{"compound": "Ag2F4Ni", "space_group": "Pbam, no. 55", "method": "HSE06", "computed band gap [eV]": 2.69}
{"compound": "cubic Cl6K2Re", "method": "HSE06", "computed band gap [eV]": 2.72}
{"compound": "Ag4LaZn", "space_group": "Cmmm, no. 65", "method": "LDA", "computed band gap [eV]": 0.00}
{"compound": "ordered In1.5Al0.5PN", "space_group": "Pmm2, no. 25", "method": "r2SCAN+SOC", "remark": "doubtful: the gap is so narrow that the bands may be crossed or inverted", "computed band gap [eV]": 0.06}
{"compound": "Nb13Rh3", "space_group": "Amm2, no. 38", "method": "r²SCAN", "computed band gap [eV]": 0.00}
{"compound": "LaTa2Ru3", "space_group": "P4/mmm", "method": "OFR2", "computed band gap [eV]": 0.00}
{"compound": "ordered Hg0.5Zn0.5S", "space_group": "R3m, no. 160", "method": "HSE06", "computed band gap [eV]": 1.39}
{"compound": "Fe6SmY", "space_group": "R3m, no. 160", "method": "r²SCAN", "remark": "4f levels left out", "computed band gap [eV]": 0.00}
{"compound": "Pd2NiIn", "space_group": "P4/mmm", "method": "HSE06", "computed band gap [eV]": 0.00}
{"compound": "RuTe12V5", "space_group": "C2/m, no. 12", "method": "r2SCAN+rVV10", "computed band gap [eV]": 0.00}
{"compound": "α-CaF2", "method": "LDA", "computed band gap [eV]": 6.94, "experiment": "band gap 12.6 eV"}
{"compound": "EuO8Os2Tl", "space_group": "C2/c, no. 15", "method": "HSE06", "computed band gap [eV]": 0.28}
{"compound": "ReB2", "space_group": "P63/mmc", "method": "HSE06", "computed band gap [eV]": 0.00}
{"compound": "Cl5KTl2V", "space_group": "Immm, no. 71", "method": "HSE06", "computed band gap [eV]": 3.40}
{"compound": "kesterite-type Cu2S4SnZn", "method": "rVV10", "computed band gap [eV]": 0.00}
{"compound": "Au2Pd", "space_group": "C2/m, no. 12", "method": "PBEsol", "computed band gap [eV]": 0.00}
{"compound": "AmO4W", "space_group": "C2/c, no. 15", "method": "HSE06", "computed band gap [eV]": 0.86}
{"compound": "S2Se2Te2Zr3", "space_group": "P-3m1, no. 164", "system": "ε_biax = +2% in the (0001) plane", "method": "r2SCAN+D3(BJ)", "remark": "doubtful: the gap is so narrow that the bands may be crossed or inverted", "computed band gap [eV]": 0.13}
{"compound": "Al3Se2Te2", "space_group": "C2/m, no. 12", "system": "ε_biax = +1.5% in the (100) plane, all other strains zero", "method": "vdW-DF3-opt2", "computed band gap [eV]": 0.00}
{"compound": "Mo4V", "space_group": "C2/m, no. 12", "method": "HSE06", "computed band gap [eV]": 0.00}
{"compound": "AlO4V", "space_group": "I-4, no. 82", "method": "HSE06", "computed band gap [eV]": 5.02}
{"compound": "Al6Co8GeIn", "space_group": "Fmmm, no. 69", "method": "PBEsol", "computed band gap [eV]": 0.00}
{"compound": "ordered SnS0.4Se0.4Te0.2", "space_group": "R3m, no. 160", "system": "ε_biax = -2.4% in the (10-10) plane", "method": "HSE03", "remark": "doubtful: the cell's symmetry or starting geometry may have kept it from a lower structure", "computed band gap [eV]": 0.00}
{"compound": "CGa2La2Ru2", "space_group": "C2/m, no. 12", "method": "HSE06", "computed band gap [eV]": 0.00}
{"compound": "YScMg2", "space_group": "R-3m", "method": "r²SCAN", "computed band gap [eV]": 0.00}
{"compound": "stannite CdCu2SiTe4", "space_group": "I-42m, no. 121", "method": "HSE06 with spin-orbit coupling", "computed band gap [eV]": 1.06}
{"compound": "BiPaO4", "space_group": "I41/amd", "method": "HSE06", "computed band gap [eV]": 3.51}
{"compound": "TiW3", "space_group": "Fm-3m, no. 225", "method": "HISS", "computed band gap [eV]": 0.00}
{"compound": "CoF6Zr", "space_group": "R-3, no. 148", "method": "r2SCAN+rVV10", "computed band gap [eV]": 1.92}
{"compound": "BiPaS4", "space_group": "Pmc21", "method": "HSE06 with spin-orbit coupling", "computed band gap [eV]": 1.05}
{"compound": "NaPS2", "space_group": "Cc, no. 9", "method": "TASK", "computed band gap [eV]": 2.26}
{"compound": "CsS2Sc", "space_group": "P-3m1, no. 164", "method": "LDA", "computed band gap [eV]": 1.36}